Mg2SnGeN4 (Pmn21), neodymium substituting for magnesium, host decomposition products as atomic reservoirs; r2SCAN with HSE06 band edges; formation energy in the +1 charge state with the Fermi level at the valence band maximum: -0.22 eV; formation energy in the 0 charge state with the Fermi level at the valence band maximum: 2.48 eV